DFT results

Q: What does r²SCAN+rVV10 give for Rb2Cs3C6 (C2221, No. 20)?
A: The magnetization M is 0.0 μ_B/atom.

Task: estimate the HSEsol result for Ni2LuB2C (I4/mmm, No. 139).
Answer: magnetization M 0.1 μ_B/atom

Q: What does DFT-r2SCAN give for Cr4Te5 (I4/m, No. 87)?
A: The magnetization M is 1.6 μ_B/atom.

Q: What does DFT-r2SCAN give for Zn2Ag4Zr3 (I4/mmm, No. 139)?
A: The magnetization M is 0.0 μ_B/atom.

Task: estimate the DFT-r2SCAN result for VSnO4 (C2/m, No. 12).
Answer: magnetization M 0.2 μ_B/atom

Q: What does DFT-r2SCAN give for Zr10Pd4Lu5N20 (C2/m, No. 12)?
A: The magnetization M is 0.0 μ_B/atom.

Q: What does DFT-r2SCAN give for Co2MgY3 (P4/mmm, No. 123)?
A: The magnetization M is 0.2 μ_B/atom.

Q: What does DFT-r2SCAN give for Mo2SrO5 (P-1, No. 2)?
A: The magnetization M is 0.0 μ_B/atom.

Task: estimate the DFT-r2SCAN result for Pt2MnNb (P4/mmm, No. 123).
Answer: magnetization M 0.5 μ_B/atom

Q: What does DFT-r2SCAN give for Ag3YSi2O7 (P63/m, No. 176)?
A: The magnetization M is 0.0 μ_B/atom.

Task: estimate the r²SCAN+rVV10 result for AgFe2SbTe4 (Fmm2) (remark: not the ground state).
Answer: magnetization M 0.9 μ_B/atom

Task: estimate the DFT-r2SCAN result for Mg2Ca (I4/mmm, No. 139).
Answer: magnetization M 0.0 μ_B/atom